First-principles data

According to DFT (LDA), BiSbOSe2 (space group Cmc21) (remark: doubtful: it relaxed to a cell whose proportions differ from the given one's by over 8%) has a cell volume V (Z = 4) of 452.9 Å³.
At the PBE+D3(BJ) level, Mo₂WS₃Se₃ (space group Cm, No. 8) shows a cell volume V (18 atoms) of 333.4 Å³.
At the DFT-PBE level, RhNi₂Sb (space group P4/mmm, No. 123) shows a cell volume V (4 atoms) of 55.64 Å³.
According to DFT (r2SCAN), Zn₅Pd₂ (space group Ibam, No. 72) has a cell volume V (28 atoms) of 402.4 Å³.
According to DFT-PBEsol, SiGe (space group C2/c) has a cell volume V of 340.7 Å³ and a number of formula units Z of 8.
According to DFT (r2SCAN), CaBi2O6 (space group P-31m) has a cell volume V (Z = 1) of 133.4 Å³.
According to PET-OMat-S (machine-learned potential), As₃N₅ (space group Imm2, No. 44) has a cell volume V of 188.9 Å³ and a number of atoms in the cell of 16.
According to r2SCAN+D3(BJ), AlGaSb2 (space group P-4m2) has a cell volume V of 115.2 Å³ and a number of formula units Z of 1.
According to DFT-PBEsol, AlMn (space group P4/mmm, No. 123) has a cell volume V of 24.74 Å³ and a number of atoms in the cell of 2.
According to r2SCAN+rVV10, Sr₂As (space group I4/mmm, No. 139) has a cell volume V (Z = 4) of 387.4 Å³ and a volume per atom of 32.28 Å³.
According to DFT-PBEsol, Nb₄Ti (space group C2/m, No. 12) has a cell volume V of 172.9 Å³ and a number of atoms in the cell of 10.
According to DFT (r2SCAN), In₅IrYb (space group P4/mmm, No. 123) has a cell volume V of 160.0 Å³, a number of atoms in the cell of 7 and a volume per atom of 22.86 Å³.